First-principles data

compound & symmetry & functional & remark & result \\
\hline
Ge2ScInS5 & P3m1 & r²SCAN+rVV10 & - & unit cell volume (18 atoms) 395.3 Å³; volume per atom 21.96 Å³ \\
Li9Cu5Si5 (lithium copper silicide) & I-4 & r2SCAN & - & unit cell volume (Z = 2) 477.3 Å³ \\
PtSeS & Pnma & r²SCAN+rVV10 & - & unit cell volume 253.2 Å³; number of formula units Z 4 \\
Sr2Ti2O5 (strontium titanium oxide) & C2/m & r²SCAN+U & - & unit-cell volume 490.0 Å³; number of atoms in the cell 36 \\
HfTa5C4 (hafnium tantalum carbide) & C2/m & r2SCAN & - & unit cell volume (20 atoms) 262.4 Å³; volume per atom 13.12 Å³ \\
CSi5 & P3m1 & LDA & - & unit cell volume (Z = 1) 97.03 Å³; volume per atom 16.17 Å³ \\
Co-Ag compound CoAg5 & Cmmm & PET-OMat-S (machine-learned potential) & not the ground state & cell volume (12 atoms) 202.0 Å³ \\
RbLi2Sb (rubidium lithium antimonide) & Amm2 & LDA & - & unit cell volume 227.3 Å³; number of atoms in the cell 8 \\
ordered Ca0.5Sr0.5Hf0.5Zr0.5O3 & F-43m & PBE & - & unit cell volume (40 atoms) 568.4 Å³ \\
Sr-Mg-Zn compound SrMg6Zn4 & P-6m2 & vdW-DF-C09 & - & cell volume V (11 atoms) 228.6 Å³ \\
V5Ru2Fe & I4/mmm & r2SCAN & - & volume of the conventional unit cell 204.3 Å³; number of atoms in the cell 16 \\
Pb2RuTaO6 & P4/mmm & r2SCAN & - & unit cell volume (10 atoms) 129.7 Å³ \\
Mg-Cu-Zn-In compound MgCu3ZnIn & R3m & r2SCAN & - & conventional cell volume (hexagonal axes, Z = 3) 261.7 Å³ \\
NbMoB3 (niobium molybdenum boride) & Cmcm & r2SCAN & - & unit cell volume (Z = 4) 193.2 Å³; volume per atom 9.660 Å³ \\
KAlSiO4 & P31c & HSE06 & - & cell volume V (Z = 2) 203.8 Å³ \\
potassium plumbate & Cmc21 & HSE06+D3 & - & unit-cell volume (24 atoms) 424.3 Å³; volume per atom 17.68 Å³ \\
Ba-Ho-Ir compound BaHo3Ir3 & P4/nmm & r2SCAN & - & conventional cell volume (Z = 2) 335.3 Å³; volume per atom 23.95 Å³ \\
vanadium nitride & P63/mmc & RPBE & - & unit cell volume (Z = 2) 35.67 Å³ \\
RuIr3 & P4/mmm & r2SCAN & - & unit-cell volume 56.11 Å³; number of atoms in the cell 4 \\
Ir-Ga compound IrGa2 & Fddd & r²SCAN+rVV10 & - & conventional cell volume 768.5 Å³; number of atoms in the cell 48; volume per atom 16.01 Å³ \\
Hg3SnS2Te2 & P4/mmm & PET-OMat-S (machine-learned potential) & - & unit cell volume 212.9 Å³; number of formula units Z 1 \\
InBAs2 & P-4m2 & r2SCAN & - & volume of the unit cell 81.36 Å³; number of atoms in the cell 4; volume per atom 20.34 Å³ \\
Y3CuSe6 (yttrium copper selenide) & P-1 & HSE06 & - & unit cell volume (10 atoms) 252.5 Å³ \\
Sr2AuAs (strontium gold arsenide) & Fm-3m & PET-OMat-S (machine-learned potential) & - & unit-cell volume (Z = 4) 452.3 Å³; volume per atom 28.27 Å³ \\
Mg2NH & R-3m & PET-OMat-S (machine-learned potential) & - & unit-cell volume (hexagonal axes) 133.7 Å³; number of atoms in the cell 12 \\
W-Zn compound W31Zn & Fm-3m & r2SCAN & - & unit-cell volume 2029 Å³; number of atoms in the cell 128 \\
TlGaAlSb3 (thallium gallium aluminum antimonide) & P3m1 & PBEsol & - & conventional cell volume (6 atoms) 188.3 Å³ \\
NaLiBa2Pd2H6 & P-3m1 & PET-OMat-S (machine-learned potential) & - & cell volume V 188.0 Å³; number of formula units Z 1 \\
TlHgSbTe3 & Cmc21 & r²SCAN+rVV10 & - & volume of the conventional unit cell 769.7 Å³; number of formula units Z 4; volume per atom 32.07 Å³ \\
rhombohedral K2Sn2O3 & R-3m & r2SCAN & - & unit cell volume (hexagonal axes, 21 atoms) 446.9 Å³; volume per atom 21.28 Å³ \\
Mg-Cu-Al compound MgCu5Al7 & Imm2 & r2SCAN & - & cell volume (Z = 2) 372.3 Å³ \\
BaAl2(P2O7)2 & P-1 & r2SCAN & - & cell volume 266.1 Å³; number of atoms in the cell 21 \\